Formula, Space group, Functional, Formation energy per atom [eV/atom]
cubic Hf2NbIn, "Fm-3m, #225", r2SCAN, -0.09